Calculated properties

Ti$_2$TeS$_6$ in C2/m | r2SCAN+rVV10 | volume 21.6 Å³/atom
Sc2O2Se in P-3m1 | DFT-PBEsol | volume 14.0 Å³/atom
NiInO3 in P31c | r2SCAN+U | volume 11.0 Å³/atom
AlNb$_2$SiAs$_2$ in P-4m2 | DFT-r2SCAN | volume 16.8 Å³/atom